First-principles data

DFT-HSE06 gives Ba2AlAtO6 (Fm-3m) a theoretical least direct gap of 4.22 eV.

r2SCAN+rVV10 gives amorphous Hf-Nb-O (cation ratio Hf:Nb = 84:16) (remark: a learned potential made the glass) an electronic dielectric constant of 4.54 and a static dielectric constant of 21.4.